Calculated properties

LiPdSb in Cmcm
functional: phonons alone in PBEsol, at 300 K
electron mean free path at room temperature: 11.6 nm

tetragonal Li2NbH7 in I4/mmm
functional: a learned potential
energy of the lowest competing structure from a structure search relative to this crystal (both relaxed with an MLIP only): -78 meV/atom

monoclinic Hg3AlOF7 in Cm
functional: r2SCAN+D4
volume: 13.8 Å3/atom

Rb3BAs2 in C2/c
functional: r2SCAN+rVV10
remark: without LO-TO splitting
highest optical phonon frequency at Γ: 997 1/cm